Calculated properties

SrMg7Zn5 (space group Imm2, orthorhombic) by r²SCAN => zinc 3d occupation number per atom 10, EF-referenced center of mass of the occupied Zn 3d partial DOS -7.50 eV
Mg2MoPd9 (space group P4/mmm, tetragonal) by r²SCAN => molybdenum 4d occupation number per atom 5.0, EF-referenced center of mass of the occupied Mo 4d partial DOS -3.13 eV, palladium 4d occupation number per atom 9.4, EF-referenced center of mass of the occupied Pd 4d partial DOS -2.81 eV